r2SCAN+rVV10 gives melt-quenched amorphous 68.7HfO2–22.7La2O3–8.6SiO2 (mol%) (remark: a learned potential made the glass) an average Hf Born effective charge Z* of 4.79 e, an average La Born effective charge Z* of 4.20 e, an average O Born effective charge Z* of -2.45 e and an average Si Born effective charge Z* of 3.30 e.
r2SCAN+rVV10 gives melt-quenched amorphous 66.3ZrO2–14.3La2O3–19.4HfO2 (mol%) (remark: a learned potential made the glass) an average Hf Born effective charge Z* of 4.88 e, an average La Born effective charge Z* of 4.27 e, an average O Born effective charge Z* of -2.58 e and an average Zr Born effective charge Z* of 5.05 e.
r2SCAN+rVV10 predicts that amorphous Si41B34Li25 oxide (remark: a learned potential made the glass) has an average B Born effective charge Z* of 2.22 e, an average Li Born effective charge Z* of 1.05 e, an average O Born effective charge Z* of -1.59 e and an average Si Born effective charge Z* of 3.15 e.
r2SCAN+rVV10 predicts that melt-quenched amorphous Ge23As18Sb18Se41 (remark: a learned potential made the glass) has an average As Born effective charge Z* of -0.28 e, an average Ge Born effective charge Z* of 2.07 e, an average Sb Born effective charge Z* of 1.92 e and an average Se Born effective charge Z* of -1.88 e.
r2SCAN+rVV10 gives amorphous As28Sb8Te40Se24 (remark: a learned potential made the glass) an average As Born effective charge Z* of 1.35 e, an average Sb Born effective charge Z* of 3.10 e, an average Se Born effective charge Z* of -1.64 e and an average Te Born effective charge Z* of -0.60 e.
r2SCAN+rVV10 gives melt-quenched amorphous 67Nb2O5–33Ta2O5 (mol%) (remark: a learned potential made the glass) an average Nb Born effective charge Z* of 6.18 e, an average O Born effective charge Z* of -2.50 e and an average Ta Born effective charge Z* of 6.39 e.
r2SCAN+rVV10 gives melt-quenched amorphous HfO0.878N0.748 (remark: a learned potential made the glass) an average Hf Born effective charge Z* of 4.85 e, an average N Born effective charge Z* of -3.31 e and an average O Born effective charge Z* of -2.70 e.
r2SCAN+rVV10 gives melt-quenched amorphous Si0.85B0.15O0.77N0.77 (remark: a learned potential made the glass) an average B Born effective charge Z* of 2.06 e, an average N Born effective charge Z* of -2.17 e, an average O Born effective charge Z* of -1.83 e and an average Si Born effective charge Z* of 3.25 e.
r2SCAN+rVV10 gives amorphous Al71B29 oxide (remark: a learned potential made the glass) an average Al Born effective charge Z* of 2.80 e, an average B Born effective charge Z* of 2.24 e and an average O Born effective charge Z* of -1.76 e.
r2SCAN+rVV10 gives melt-quenched amorphous 74.5ZnO-19.1SnO2-6.4In2O3 (mol%) (remark: a learned potential made the glass) an average In Born effective charge Z* of 3.22 e, an average O Born effective charge Z* of -2.08 e, an average Sn Born effective charge Z* of 3.95 e and an average Zn Born effective charge Z* of 2.13 e.
r2SCAN+rVV10 gives melt-quenched amorphous 67TiO2–21SiO2–12HfO2 (mol%) (remark: a learned potential made the glass) an average Hf Born effective charge Z* of 5.30 e, an average O Born effective charge Z* of -2.38 e, an average Si Born effective charge Z* of 3.97 e and an average Ti Born effective charge Z* of 4.90 e.
r2SCAN+rVV10 gives melt-quenched amorphous As12Se88 (remark: a learned potential made the glass) an average As Born effective charge Z* of 1.60 e and an average Se Born effective charge Z* of -0.22 e.
r2SCAN+rVV10 predicts that melt-quenched amorphous As28Ge28Te23Se21 (remark: a learned potential made the glass) has an average As Born effective charge Z* of 0.17 e, an average Ge Born effective charge Z* of 1.99 e, an average Se Born effective charge Z* of -1.70 e and an average Te Born effective charge Z* of -1.10 e.